Crystal  Space group  Functional  Remark  Result
NbFeMg2O6  R3  r²SCAN+U  -  ⟨μ_spin(Fe)⟩ including induced moments 5 Bohr magnetons
Al2MnTe4  I-42m  r²SCAN+rVV10  -  ⟨μ_spin(Mn)⟩ including induced moments 5 Bohr magnetons
Al9MnCa  P6_3/mmc  r2SCAN meta-GGA  With all its spins parallel, the crystal lies 42 meV per spin above this order in r2SCAN, which is far more than in the model. So its spins don't follow the model, and none of these values can be relied on  ⟨μ_spin(Mn)⟩ including induced moments 1.55 Bohr magnetons
CuMnVO4  Cmcm  r²SCAN+U  -  ⟨μ_spin(Mn)⟩ including induced moments 5 Bohr magnetons
VZnF6  P-1  r²SCAN+U  -  ⟨μ_spin(V)⟩ including induced moments 1 Bohr magnetons
CrCuBaS3  P2_1/m  r2SCAN meta-GGA  -  ⟨μ_spin(Cr)⟩ including induced moments 3 Bohr magnetons
PdNi4Nb  F-43m  r2SCAN meta-GGA  -  ⟨μ_spin(Ni)⟩ including induced moments 0.21 Bohr magnetons
gadolinium fluoride  Pnma  r2SCAN meta-GGA  -  ⟨μ_spin(Gd)⟩ including induced moments 7 Bohr magnetons